{"formula": "orthorhombic Zn5Ni6Mg", "sg": "Immm", "xc": "r²SCAN", "absorption of a small sphere in water (400 to 700 nm) [μm²/μm³]": 26, "absorption of a small sphere in water (700 to 1350 nm) [μm²/μm³]": 5.2}
{"formula": "orthorhombic Pt5Rh2Fe2", "sg": "Fmmm", "xc": "r²SCAN", "net magnetic moment [μB/atom]": 1.09}
{"formula": "AgHfCl6", "sg": "C2/m", "xc": "r2SCAN+rVV10", "electron mass (at 10° from [10−1]) [m_e]": 5.4, "electron mass (along b) [m_e]": 17, "electron mass (at 15° from [101]) [m_e]": 49}
{"formula": "monoclinic Cr2CaSe4", "sg": "P2/m", "case": "for T = 600 K", "xc": "r²SCAN", "cubic forces at classical thermal displacements percent of harmonic": 24, "four phonon percent of heat carrying phonons scattering": 11, "tunnelling percent of conductivity": 6}